First-principles data

Within revTPSS, MgZnO2 in P3m1 (remark: doubtful: it includes the strain energy of another functional's geometry) is found to have an energy relative to the C2/m phase of 48.92 meV/atom.